{"formula": "Mn3NbTi2", "sg": "#123", "xc": "DFT-r2SCAN", "bulk modulus K [GPa]": 134}
{"formula": "Ru5Ta3", "sg": "#65", "xc": "DFT-r2SCAN", "ε′(633 nm)": 15, "imaginary part of the relative permittivity at 633 nm": 26}
{"formula": "monoclinic Pd5B2(100) on a tetragonal Ga2AsP(100) [zincblende (110)] substrate", "xc": "r2SCAN+rVV10", "remark": "this method failed a lab check: work of separation", "W_sep [J m-2]": 1.85}
{"formula": "beta-Si3N4", "case": "O atom occupying a N lattice site next to an O atom occupying a N lattice site", "xc": "DFT-HSE06", "remark": "the host may rearrange around O_N–O_N(-2)", "magnetic moment (q = -2) [μ_B]": 0}
{"formula": "BiZr", "sg": "#63", "xc": "DFT-r2SCAN", "ε2 at 3 eV excluding the intraband (Drude) term": 17, "ε2 at 5 eV excluding the intraband (Drude) term": 12}
{"formula": "GaIn2P3", "sg": "#36", "xc": "HSEsol", "theoretical lowest direct band-gap energy E_dir [eV]": 1.575}
{"formula": "LaScO3/BaHf0.75Ge0.25O3 interface (substrate: BaHf0.75Ge0.25O3(001))", "xc": "a dielectric-dependent hybrid+SOC", "VBO (LaScO3 relative to BaHf0.75Ge0.25O3) [eV]": 0.308, "theoretical band gap Eg of LaScO3 [eV]": 6.085, "theoretical band gap Eg of BaHf0.75Ge0.25O3 [eV]": 5.848}
{"formula": "Sr2In6Si", "sg": "P-3m1", "xc": "DFT-PBEsol", "formation energy per atom [eV per atom]": -0.3}
{"formula": "CuBiO2", "sg": "#194", "xc": "DFT-r2SCAN", "K/μ": 5.46, "P-wave velocity VP [km/s]": 4.30, "transverse wave speed cT [km/s]": 1.65, "mean sound velocity vm [km/s]": 1.87, "ΘD [K]": 216, "κL,min [W/m·K]": 0.63}
{"formula": "Y8Sr", "sg": "#69", "xc": "DFT-r2SCAN", "formation energy per atom [eV per atom]": 0.1}
{"formula": "Mn2CuO3", "sg": "#8", "xc": "DFT-HSE06", "theoretical lowest direct bandgap [eV]": 2.23, "crystal density [g cm⁻³]": 5.01, "energy relative to competing phases [meV atom⁻¹]": 69}
{"formula": "La2ZnIrO6", "sg": "P21/c", "xc": "DFT-r2SCAN", "remark": "the magnetic order is undecided", "net magnetization [Bohr magnetons per atom]": 0.1}
{"formula": "Ba3Ru2OsO9", "sg": "R-3m", "case": "189Os Mössbauer spectrum", "xc": "DFT-r2SCAN", "Os IS (vs. 189Ir source) [mm/s]": -0.12}
{"formula": "La4Ga2Ge5", "sg": "P2/m", "xc": "DFT-r2SCAN", "width of the hyperbolic frequency range [eV]": 0.00, "mean interband ε″ (800–2500 nm)": 31}
{"formula": "KIF", "sg": "#139", "xc": "DFT-HSE06", "theoretical electronic band gap [eV]": 2.0}
{"formula": "Pd2HfO6", "sg": "#162", "xc": "DFT-r2SCAN", "cell volume per atom [A^3/atom]": 11}
{"formula": "ZrHfSi", "sg": "#129", "xc": "DFT-PBEsol", "formation energy per atom [eV per atom]": -0.7}
{"formula": "RhNiSc4", "sg": "#15", "xc": "DFT-r2SCAN", "ε′(633 nm)": -1.2, "imaginary part of the relative permittivity at 633 nm": 16}
{"formula": "Nb5V4O12", "sg": "Pm", "xc": "r2SCAN+U", "cell volume per atom [A^3/atom]": 11}
{"formula": "VCl3·6H2O", "sg": "#14", "xc": "r2SCAN+U+rVV10", "average spin moment per V atom including induced moments [μ_B]": 2}
{"formula": "TiAuInGa", "sg": "Pmmm", "xc": "HISS", "density of states N(E) averaged over approximately EF ± 0.4 eV [states/eV per atom]": 0.391, "frequency of the highest optical mode at Γ in the computed cell [cm^-1]": 251.5, "E_mix (ref. TiAuIn2 and TiAuGa2, both P4/mmm) [meV atom⁻¹]": 27.75}
{"formula": "kesterite-type SnCu2MgSe4", "xc": "DFT-PBEsol", "cell volume per atom [A^3/atom]": 24}
{"formula": "BaIn2As2", "sg": "R-3m", "xc": "r2SCAN+rVV10", "Ba 5d projected DOS at the Fermi level (states/eV per Ba atom)": 0.00, "In 5s projected DOS at the Fermi level (states/eV per In atom)": 0.001, "In 5p projected DOS at the Fermi level (states/eV per In atom)": 0.001, "As 4s projected DOS at the Fermi level (states/eV per As atom)": 0.00, "As 4p projected DOS at the Fermi level (states/eV per As atom)": 0.003}
{"formula": "Sn2Ni4Sm", "sg": "#140", "xc": "DFT-r2SCAN", "formation energy per atom [eV per atom]": -0.4}